DFT results

We ran r²SCAN+rVV10 on La6FeTe2 (P-62m, hexagonal) and found that its DOS(E_F) is 0.90 per eV per atom.

We ran DFT-r2SCAN on CaLuO(BO3) (Pnma, orthorhombic) (at 300 K) and found that its lattice component of thermal conductivity (κ_l) is 2.9 W/(m K), its κ_L (isotopically pure) is 3.0 W/(m K), its polycrystalline lattice thermal conductivity (100 nm grain size) is 2.1 W/(m K), its thermal diffusivity due to phonons is 1.2 mm²/s, its isochoric heat capacity Cv is 2.35 MJ/(m³ K) and its heat-capacity-weighted anharmonic linewidth-to-frequency ratio in percent is 3.4.

When SnGe4C (I-4m2, tetragonal) (at 3 GPa) is calculated with DFT-r2SCAN, the lowest optical-branch frequency at the BZ center (negative for an imaginary mode) is 54.35 cm⁻¹.

We ran DFT-r2SCAN on Hf3SnO8 (P2, monoclinic) and found that its elastic tensor component C44 is 62.9 GPa, its elastic tensor component C55 is 109 GPa, its elastic tensor component C66 is 110 GPa, its elastic tensor component C15 is -2.4 GPa, its elastic tensor component C25 is -13.6 GPa and its elastic tensor component C35 is -3.7 GPa.

We ran HSE06+SOC on epsilon-Ag2V4O11 (C2/m) and found that its Seebeck coefficient S of the undoped material at 900 K is -520 μV K⁻¹.

When Bi2ZnSnO6 (P2_1/c, monoclinic) is calculated with DFT-r2SCAN, the volume is 12.8 Å³/atom.

We ran DFT-HSE06 on Ca4IrO6 (R-3c, rhombohedral) and found that its electron effective mass along the lightest direction is 3.1 m_0, its conduction-band effective mass along the heaviest axis is 4.4 m_0, its conduction-band density-of-states effective mass is 3.5 m_0, its effective conduction band density of states (300 K) is 1.6e+20 cm^-3, its hole effective mass is 2.4 m_0 and its hole effective mass along the lightest direction is 2.1 m_0.

We ran PBEsol+DMFT on Pd3Pt3Ge8 (P2/m, monoclinic) (P2/m order with 0% unlike pairs) and found that its maximum dynamically screened moment of a d shell in the paramagnetic state is 0.018 μ_B, its largest instantaneous d-shell moment m_inst is 0.781 μ_B and its quasiparticle mass enhancement is 1.006.